r2SCAN meta-GGA predicts that YMg4Co [Pmma, no. 51] has a bandwidth of spin-wave excitations of 239 meV.